When Rb2TeSeS4 (P1) (+2.4% uniaxial strain along [001], other dimensions held) is calculated with DFT-HSE06, the calculated minimum direct band gap is 1.977 eV, the total energy per atom referenced to zero strain is 1.147 meV atom⁻¹ and the tension-positive uniaxial stress is 0.428 GPa.
We ran PBEsol+D3(BJ) on alpha-CF4 (C2/c) (at 2 GPa) and found that its calculated minimum direct band gap is 10.58 eV.